First-principles data

## zinc platinum gold oxide (ZnPt₂AuO₆) in Cmmm, (010) face, terminated by a half layer of ZnAu over 2 O
r2SCAN results
work function φ: 4.1 eV

## intermetallic FeNi₅Pd₁₂ in Cmmm
r2SCAN results
site-projected magnetic moment of Fe: 3.49 μB

## Rb2Hg2TeO6 in C2/m
r²SCAN shifted to the HSE06 gap results
long-wavelength limit of the optical refractive index n_∞: 1.94
ion-clamped dielectric constant: 3.75
refractive index at 589 nm: 2.01
long-wavelength birefringence: 0.170
birefringence at 589 nm: 0.204
direct absorption onset at α = 1 μm⁻¹: 2.63 eV

## intermetallic Fe₂Al in P3̄m1
r2SCAN results
site-projected magnetic moment of Fe: 2.55 μB
site-projected magnetic moment of Al: -0.09 μB